DFT results

1. Al2SiSe in #122: SevenNet-l3i5 (machine-learned potential) min. optical phonon freq. at Γ (imag. as negative) 92.50 cm^-1
2. CaMn8S16 in #164: r2SCAN+rVV10 1D u_rms(Ca) at 0 K 0.055 Å, 1D u_rms(Mn) at 0 K 0.043 Å, 1D u_rms(S) at 0 K 0.052 Å
3. Na2CaHgSb2 in Pmc21: r2SCAN+rVV10 E_hull 0.0 meV per atom, cohesive energy E_c 2.48 eV per atom, ρ 5.36 g/cm3, spin-orbit-corrected formation energy per atom -0.694 eV per atom
4. La2Ir4CuGa3 in P-4m2: r²SCAN unscreened Drude plasma energy 3.24 eV, minimum principal-axis bare plasma energy ħω_p,min 2.12 eV, lowest-energy plasmon 14.07 eV, solar absorptivity of the opaque material 43 %, fraction of daylight transmitted by a 10-nm-thick film 19 %, width of the hyperbolic frequency range 0.00 eV
5. glassy gallium indium zinc oxide (Ga0.5In0.43Zn0.07O1.465): r2SCAN with HSE06's shift (remark: a learned potential made the glass) refractive index at 633 nm 2.006
6. Mg₃WO₆ in R3̄, Sm dopant on a Mg site: r2SCAN with HSE06 band edges (remark: further charges may be stable; 4f levels left out) transition level ε(+/0) measured from the VBM 3.61 eV, transition level ε(+/0) measured down from the CBM 1.20 eV
7. CsLiTiS3 in #63: HSE calculated energy gap 2.11 eV
8. Sr2Ag3Sn4Ge in #115: r²SCAN unscreened Drude plasma energy 3.57 eV, minimum principal-axis bare plasma energy ħω_p,min 1.61 eV, lowest-energy plasmon 11.95 eV, quasi-static Q_LSPR (−ε_1/ε_2) at 633 nm 0.01, solar absorptivity of the opaque material 40 %, fraction of daylight transmitted by a 10-nm-thick film 27 %